Calculated properties

r²SCAN gives TlCaBiF6 (P-31c) a minimum Ca–F interatomic distance of 2.27 Å, a minimum Bi–F interatomic distance of 2.28 Å and a minimum Tl–F interatomic distance of 2.81 Å. r²SCAN+rVV10 shifted to the HSE06 gap predicts that Na2TlCl3 (No. 26) has a static index of refraction (electronic only) of 1.82, a high-frequency dielectric constant of 3.32, a 589 nm refractive index of 1.87, a long-wavelength Δn of 0.015, a Δn at 589 nm of 0.017 and an Abbe number of 24. HSE gives SrTa2Si2C (No. 123) a lowest ω_opt(Γ) (< 0 if imaginary) of 120.8 cm^-1. GGA-PBEsol gives TaCu (P4/mmm) a DOS near EF (about ±0.2 eV) of 0.848 states/eV per atom and an average electron speed at the Fermi level of 4.951 10⁵ m/s.